Calculations on 193Ir Mössbauer spectroscopy of Ga9Ir3Ca2 [C2/c, #15] with r2SCAN yield a site-averaged isomer shift δIS (rel. to Ir metal) of -0.14 mm/s.

With r2SCAN+U+rVV10, we obtain for FeAgRb2Cl6 [Fm-3m, #225] a distance to the convex hull of 0.0 meV/atom and a ρ_calc of 3.56 g/cc.

With r2SCAN, we obtain for ScCuBaS3 [Cmcm, #63] a single-axis r.m.s. amplitude of vibration of Ba at 0 K of 4.0 pm and a single-axis r.m.s. amplitude of vibration of Ba at 300 K of 10.0 pm.

With r2SCAN, we obtain for Ga2ZnNiBa [P4/mmm, #123] a L* (CIELAB colour) of 82, a CIE 1976 a* coordinate of -1, a color parameter b* of 3 and a CIELAB chroma C* of 3.

With r2SCAN, we obtain for Zn3MgSr2 [Imm2, #44] an orbital-resolved DOS at EF for Sr 4d (eV⁻¹ per Sr atom) of 1.03 and an orbital-resolved DOS at EF for Zn 3d (eV⁻¹ per Zn atom) of 0.006.

Calculations on GaRhZr [Pnma, #62] with r2SCAN yield an occupation n_4d per Zr atom of 2.9, an occupied Zr 4d band center relative to the Fermi level of -2.25 eV, an occupation n_4d per Rh atom of 8.3, an occupied Rh 4d band center relative to the Fermi level of -2.89 eV, an occupation n_4s per Ga atom of 1.1 and an occupied Ga 4s band center relative to the Fermi level of -7.11 eV.

With r2SCAN+D3(BJ), we obtain for Sn2GeS2Se4 [P3m1, #156] a unit-cell edge length a of 3.696 Å and a unit-cell parameter c of 18.28 Å.

Calculations on Ta3Hf2Si4 [P21/c, #14] with r2SCAN yield a density of states at the Fermi energy of 0.29 per eV per atom.

Calculations on NbTaB4 [Immm, #71] with r2SCAN yield a C11 of 622 GPa, a C12 of 131 GPa, a C13 of 203 GPa, a C22 of 621 GPa, a C23 of 204 GPa and a C33 of 456 GPa.

Calculations on Zn2CuIr [Pmmn, #59] with r2SCAN yield a R at λ = 450 nm of 52 %, a R at λ = 550 nm of 61 %, a R at λ = 633 nm of 66 % and a R at λ = 650 nm of 67 %.

With r2SCAN, we obtain for Sn6Mn6Tb [P6/mmm, #191] a bulk modulus of 60 GPa.

Calculations on the (11-20) facet of Fe2Si (diiron silicide) [P-3m1, #164] (slab: large) with RPBE yield a RPBE-calculated hydrogen adsorption energy ΔE_H* of -0.61 eV, a RPBE-calculated chlorine adsorption energy ΔE_Cl* of -1.20 eV and a ΔE_H* − ΔE_Cl* (RPBE) of 0.58 eV.

Calculations on the (110) facet of Fe2B7 [Pbam, #55] (4 B termination above 4 B and, on the other side, FeB3 termination above Fe2B2) with r2SCAN yield an averaged surface energy E_surf of 3.05 J/m^2 and a half the trace of the mean surface stress tensor (tensile positive) of 4.5 N/m.

With r2SCAN with HSE06 band edges, we obtain for interstitial Se in CdZn4Se5 [I-4m2] (in the growth that favours it most) a formation energy (charge +2, Fermi level at VBM) of 1.87 eV, a formation energy (charge +1, Fermi level at VBM) of 1.36 eV, a formation energy (charge 0, Fermi level at VBM) of 1.62 eV and a formation energy (charge -2, Fermi level at VBM) of 6.79 eV.

Calculations on Zr_Bi in Bi4AgF13 [I-4, #82] with r2SCAN with HSE06 band edges yield a donor level (0/+) above Ev of 4.12 eV and a donor level (0/+) below Ec of 1.54 eV.

With HSE06, we obtain for Na2TiTeO6 [R3] (-0.8% biaxial strain in the (0001) plane) a calculated Eg of 4.60 eV.

With r2SCAN+rVV10, we obtain for hexagonal Tb (0001) on top of cubic ZrO2 (111) a closest atomic contact across the interface of 2.22 Å and an interface dipole barrier of -0.10 eV.

Calculations on Ag3BS4 [Pmn21, #31] with r2SCAN yield an EFG Vzz (B) of 0.20 ×10²¹ V/m², a ηQ(B) of 0.06, a size of the B NMR quadrupolar coupling CQ of 0.192 MHz and a highest-frequency B NQR line of 0.096 MHz.

With HSE06, we obtain for the F_i-Vac_Ca associate in cubic calcium difluoride (remark: the host may rearrange around v_Ca–F_i(+2)) a net spin moment at charge +2 of 1 Bohr magnetons.

With HSE06, we obtain for a slab cut parallel to the (010) plane of Ag3Pt (~8 Å thick ({110} of the parent cubic lattice)) a calculated Eg of 0.00 eV.

Calculations on Ga4InRhY [P4/mmm, #123] with SCAN+rVV10 yield an electronic DOS in a window of about ±0.4 eV centered on the Fermi energy of 0.275 states/eV per atom.

With r2SCAN, we obtain for VRh/ZnTe (001) a γ_int of 0.94 J/m^2.

With r2SCAN+rVV10, we obtain for InLa2Rb3S6 [C2/m, #12] a distance to the convex hull of 63 meV/atom, an E_coh per atom of 4.46 eV/atom and a ρ_calc of 4.06 g/cc.

Calculations on IrBa2O4 [I41/acd, #142] with r2SCAN yield an average phonon wavenumber of 252 cm⁻¹, a Debye characteristic temperature from the first moment of the phonon spectrum of 484 K, a maximum phonon gap width Δω_max of 53 cm⁻¹, a vibrational zero-point energy of 46.9 meV/atom and a specific heat capacity at constant volume cV (T = 298 K) of 0.283 J/g·K.

With r2SCAN, we obtain for Pd2TbSi2 [I4/mmm, #139] a bulk modulus of 143 GPa.

With r2SCAN with HSE06 band edges, we obtain for K vacancy in KBi2CuS4 [Cmc21] (remark: further charges may be stable) a number of unpaired electrons in the 0 charge state of 1 and a number of unpaired electrons in the -1 charge state of 0.00.

With r2SCAN+rVV10, we obtain for Ba2MgP2 [Ibam] a CBM effective mass of 0.38 m_e.

With r2SCAN, we obtain for SrAl2O4 (strontium monoaluminate) [P63, #173] (remark: signs depend on the cell's orientation) a lattice contribution to the linear electro-optic coefficient r41 of 0.51 pm/V, a lattice contribution to the linear electro-optic coefficient r33 of -0.46 pm/V, a lattice contribution to the linear electro-optic coefficient r13 of -0.21 pm/V and a lattice contribution to the linear electro-optic coefficient r51 of 0.23 pm/V.

With r2SCAN+rVV10 with HSE06 band edges, we obtain for Si_Ga in GaSc3Te6 [Cmc21, #36] a transition level (−/+) above Ev of 0.77 eV and a transition level (−/+) below Ec of 0.28 eV.

Calculations on Au2Cd2O7 [Imma, #74] with HSE06 yield a calculated minimum direct band gap of 1.74 eV.

Calculations on CdCaTl4O8 [R3m, #160] with r2SCAN yield an orbital-resolved DOS at EF for Tl 6s (eV⁻¹ per Tl atom) of 0.001, an orbital-resolved DOS at EF for Tl 6p (eV⁻¹ per Tl atom) of 0.001, an orbital-resolved DOS at EF for Ca 3d (eV⁻¹ per Ca atom) of 0.006, an orbital-resolved DOS at EF for Cd 4d (eV⁻¹ per Cd atom) of 0.048 and an orbital-resolved DOS at EF for O 2p (eV⁻¹ per O atom) of 0.079.

With r2SCAN, we obtain for Sn4RuLa2 [Amm2, #38] an average Bader volume of La of 24.3 Å³, an average Bader volume of Ru of 22.9 Å³ and an average Bader volume of Sn of 29.5 Å³.